Compound, Symmetry, System, Method, Formation energy with Fermi level at valence band top (charge +1) [eV], Formation energy with Fermi level at valence band top (charge 0) [eV], Formation energy with Fermi level at valence band top (charge -1) [eV]
Er2HfS5, Pnma, "Nb on the Hf site, in the growth that favours it most", r²SCAN with HSE06 band edges, -0.60, 0.69, 2.49